When a-Sn<sub>0.54</sub>Mg<sub>0.26</sub>Ga<sub>0.2</sub>O<sub>1.64</sub> is calculated with r2SCAN+rVV10 (remark: a learned potential made the glass), the minimum thermal conductivity at 300 K (Cahill-Pohl model) is 1.0 W/m·K, the Cahill-Pohl minimum thermal conductivity at high temperature is 1.2 W/m·K, the longitudinal acoustic (LA) sound velocity v<sub>LA</sub> is 5.45 km s⁻¹ and the shear wave speed is 2.85 km s⁻¹.
We ran r2SCAN with HSE06 band edges on an interstitial hydrogen atom (H<sub>i</sub>) in Dy<sub>2</sub>OS<sub>2</sub> [P2<sub>1</sub>/c, monoclinic] (remark: 4f levels left out) and found that its charge-state transition level (-/+) referenced to the VBM is 1.92 eV and its charge-state transition level (-/+) under the CBM is 1.63 eV.